Computed values

[PBE+D3] iron(III) selenite in P6_3/m (remark: D3 may have made this false): spin magnetic moment of Fe = 3.64 μ_B